DFT results

[PBE+D3(BJ)] WNbS₃Se (space group P3m1): unit-cell volume (Z = 1) = 111.4 Å³
[DFT-r2SCAN] monoclinic Cu₂SiS₃ (space group Cc): unit-cell volume (Z = 4) = 418.1 Å³